Formula, Symmetry, Functional, Nearest-neighbour spacing d(Ni–Ni) [angstrom], Nearest-neighbour Ni–Zn distance [angstrom], Nearest-neighbour Ni–In distance [angstrom]
Ni14ZnIn, "Amm2, No. 38", r2SCAN, 2.43, 2.49, 2.50